Computed values

| compound | symmetry | system | theory | remark | result |
|---|---|---|---|---|---|
| Y-Mg-Au-Zn compound YMg2Au2Zn2 | R-3m, rhombohedral | - | r2SCAN meta-GGA | - | CIE L* 79; a* coordinate in CIELAB color space 15; CIELAB yellow-blue coordinate b* 10; CIE 1976 a,b chroma 18 |
| barium iron titanium oxide Ba3Fe2TiO9 | P-3m1, trigonal | - | HSE06 hybrid DFT | - | theoretical smallest direct band-gap energy Eg,dir 1.71 eV |
| erbium iridium silicide ErIrSi | Pnma, orthorhombic | - | r2SCAN meta-GGA | - | partial DOS of Er 5d states at EF per eV and Er atom 0.35; partial DOS of Ir 5d states at EF per eV and Ir atom 0.28; partial DOS of Si 3p states at EF per eV and Si atom 0.20 |
| HfNiAsO6 | P42nm, tetragonal | - | r2SCAN+U shifted to the HSE06 gap | - | ordinary-ray index of refraction at a wavelength of 589 nm 2.84; n (E ∥ c, λ = 589 nm) 3.09 |
| Sc-Mg-Ag compound Sc3MgAg4 | R-3m, rhombohedral | (10-10) facet | r2SCAN meta-GGA | - | work function φ 3.5 eV |
| C12H9ClMnN8 | P-1, triclinic | - | r2SCAN+SOC | - | magnetic anisotropy energy density 0.012 MJ/m³; magnetocrystalline anisotropy energy 0.025 meV per magnetic atom |
| (1 1 1)-oriented Bi2GeO5 surface | Cmc21, orthorhombic | - | r2SCAN meta-GGA | - | surface formation energy 0.9 J m⁻² |
| AlPb2TaO6 | Fm-3m | - | HSE06 hybrid DFT | doubtful: it includes the strain energy of another functional's geometry | formation energy per atom -2.3 eV atom⁻¹ |
| TFE | P21/c, monoclinic | - | HSE06+D3 | - | lowest zone-centre optic mode frequency (negative when imaginary) 48.72 cm⁻¹ |
| palladium silver antimonide Pd4AgSb | C2/m, monoclinic | - | r2SCAN meta-GGA | - | CIE L* 81; a* coordinate in CIELAB color space 1; CIELAB yellow-blue coordinate b* 6; CIE 1976 a,b chroma 6 |
| Ti6O2N | P-31m, trigonal | - | r2SCAN meta-GGA | - | ρ 5.08 g/cc; energy relative to competing phases 23 meV atom⁻¹; energy of cohesion 6.07 eV atom⁻¹; DOS(EF) 0.67 per eV per atom |
| Mg2Cd3Se2Te3 | Imm2 | neutral Te vacancy (next to 4 Mg), 30-atom cell, from the pure elements | r2SCAN meta-GGA | - | formation energy 4.0 eV |
| amorphous Si0.93N0.07 (ρ = 2.479 g/cm³) | - | - | r2SCAN+rVV10 | a learned potential made the glass | 300 K min. thermal conductivity (Cahill-Pohl) 1.1 W m⁻¹ K⁻¹; κ_min (Cahill-Pohl, high-T limit) 1.4 W m⁻¹ K⁻¹; P-wave velocity VP 8.03 km/s; vT 4.51 km/s |
| Ag3SeO4F | P-43m, cubic | - | r2SCAN meta-GGA | - | highest thickness-shear piezoelectric coupling K² 40.3 %; largest effective transverse piezoelectric coefficient of a clamped film 0.99 C m⁻²; highest piezoelectric harvester figure of merit 11.1 GPa |
| wollastonite-2M (calcium metasilicate) | - | C_O, lattice site 4e (0.27, 0.12, 0.39), growth environment where the defect forms most readily | r2SCAN with HSE06 band edges | - | formation energy ΔEf with the Fermi level at the center of the bandgap 3.84 eV |
| sodium iridium selenide NaIrSe2 | P63/mmc, hexagonal | - | an optimally tuned hybrid with spin-orbit coupling | - | theoretical E_gap 1.3 eV |
| (0 0 1)-oriented ScAgBaSe2S surface | Cmcm, orthorhombic | half a plane of BaAgS termination above Se, from the bulk band edges | HSE06 hybrid DFT | - | valence band maximum below the vacuum level 4.4 eV |
| lanthanum molybdenum oxide La2Mo2O7 | Pnnm, orthorhombic | (1 0 0) facet, La termination above O | r2SCAN meta-GGA | - | work function φ 3.2 eV |
| LaOCl on MgPSe3 | - | - | HSE06 with r2SCAN's spin-orbit shift | - | theoretical energy gap of MgPSe3 3.04 eV; theoretical energy gap of LaOCl 5.90 eV |
| cesium yttrium bromide Cs3Y2Br9 | R-3c, rhombohedral | - | r2SCAN+rVV10 | - | distance to the convex hull 0.0 meV atom⁻¹; energy of cohesion 3.91 eV atom⁻¹; ρ 4.26 g/cc |
| barium magnesium sulfide BaMgS2 | Pmmn, orthorhombic | free holes | HSE06+SOC | - | maximum power factor per unit relaxation time (PF/τ) at 300 K 22 ×10¹⁰ W/(m K² s); maximum power factor per unit relaxation time (PF/τ) at 600 K 52 ×10¹⁰ W/(m K² s); maximum power factor per unit relaxation time (PF/τ) at 900 K 71 ×10¹⁰ W/(m K² s) |
| Mg-Fe-Ir compound MgFeIr2 | Fm-3m, cubic | - | r2SCAN meta-GGA | - | Fermi-level DOS including spin-orbit effects 0.35 per eV per atom; atomization energy per atom with SOC 5.04 eV atom⁻¹ |
| Lu4O4HF3 | Pm | - | r2SCAN meta-GGA | doubtful | orientationally averaged effective hole mass (harmonic average) 2.653 m_e |
| lithium cobalt fluoride LiCo2F6 | P42nm, tetragonal | - | r2SCAN+U | - | formation energy per atom -2.5 eV atom⁻¹ |
| double perovskite Cs2NaFeCl6 | Fm-3m | - | r2SCAN+U+rVV10 | - | net magnetization 0.0 μB per atom |
| C5FeO5 | C2/c, monoclinic | biaxially strained by +1.2% in the (100) plane | HSE06+D3 | - | theoretical minimum direct band gap 4.950 eV |
| rubidium potassium zinc phosphide RbKZn2P2 | P-3m1, trigonal | - | HSE06 hybrid DFT | - | theoretical smallest direct band-gap energy Eg,dir 1.61 eV; theoretical Eg^SOC 1.59 eV |
| SnSrCs2GeSe4 | Cm, monoclinic | - | HSE06 hybrid DFT | - | theoretical E_gap 1.4 eV |
| silver cadmium tin telluride Ag2CdSnTe4 | I-42m, tetragonal | - | r2SCAN+SOC | The undoped crystal's own electrons and holes change the coefficient by 10 μV/K or more up to 10¹⁹ per cm³ at 300 K, up to 10¹⁹ at 600 K and up to 10²⁰ at 900 K, and the second set's often at heavier doping and lower temperature too. Those values, of which some even have their sign reversed, hang on the gap, and on giving electrons and holes the same relaxation time. r2SCAN usually makes a gap too narrow. HSE06 gives these bands a gap of 0.38 eV | S (undoped, 300 K) -77 μV/K; S (undoped, 600 K) -88 μV/K; S (undoped, 900 K) -67 μV/K |
| CdMgS (Cd fraction 0.625)/Ge grown on Ge(110) | - | - | HSE06+SOC | - | VBO (Cd0.625Mg0.375S relative to Ge) -2.261 eV; theoretical energy gap of Cd0.625Mg0.375S 2.813 eV; theoretical energy gap of Ge 0.716 eV |
| Am2Cs5S4ICl8 | Immm, orthorhombic | - | r2SCAN+rVV10 | - | magnitude of ms(Am) with SOC 5.31 μB; magnitude of ms(S) with SOC 0.15 μB |
| Ti-Cr-Bi compound Ti6CrBi2 | P-62m, hexagonal | - | r2SCAN meta-GGA | - | average Bader volume of Ti 13.8 Å^3; average Bader volume of Cr 22.9 Å^3; average Bader volume of Bi 31.9 Å^3 |